First-principles data

At the r²SCAN+U level, orthorhombic Li₂Mn₂GeO₅ (#36) shows a gain of the lowest order found, collinear or not, over the try's own of 0.0 meV per magnetic atom, a gain of a non-collinear order with the crystal held of 0.0 meV per magnetic atom, a gain of a non-collinear order over the lowest collinear one of 0.0 meV per magnetic atom, a gain of a non-coplanar order over the lowest flat or collinear one of 0.0 meV per magnetic atom, a lead of the lowest order, collinear or not, over parallel spins of 84 meV per magnetic atom and a magnetisation with spins free to turn of 0.00 T.